Simulation summary

When LiNbO3-type ZnSnO3 (R3c) is calculated with hybrid DFT (HSE06), the calculated least direct gap is 3.20 eV, the density is 6.87 g/cm³ and the energy above competing phases is 42 meV/atom. Experimentally, ZnSnO3 (R3c) has a band gap of 3.4 eV.